{"formula": "Cs3Tl2Cl9", "sg": "R-3c", "xc": "r2SCAN+rVV10", "entropy of lattice vibrations at 50 K [J/(mol K)]": 133, "entropy of lattice vibrations at 100 K [J/(mol K)]": 290, "entropy of lattice vibrations at 200 K [J/(mol K)]": 498, "entropy of lattice vibrations at 298 K [J/(mol K)]": 630, "entropy of lattice vibrations at 600 K [J/(mol K)]": 871, "entropy of lattice vibrations at 1000 K [J/(mol K)]": 1047}
{"formula": "SnAl2Pd9", "sg": "P4/mmm, no. 123", "xc": "DFT (r2SCAN)", "E_above_hull [meV per atom]": 40, "E_coh [eV atom⁻¹]": 4.51, "density of states at the Fermi level [per eV per atom]": 0.71, "γ_band [mJ/(mol K²)]": 20.2, "calculated density [g/cm^3]": 10.41, "ΔEf with SOC [eV atom⁻¹]": -0.558}
{"formula": "NiCo3", "sg": "P63/mmc, no. 194", "xc": "r2SCAN, harmonic, at constant volume", "harmonic heat capacity CV at 298 K (r2SCAN) [J/(mol K)]": 90.8}
{"formula": "Cr2VS4", "sg": "C2/m", "xc": "DFT (r2SCAN)", "entropy of lattice vibrations at 100 K [J/(mol K)]": 35.7, "entropy of lattice vibrations at 200 K [J/(mol K)]": 107.1, "entropy of lattice vibrations at 298 K [J/(mol K)]": 163.8, "entropy of lattice vibrations at 600 K [J/(mol K)]": 277.9, "entropy of lattice vibrations at 1000 K [J/(mol K)]": 364.7}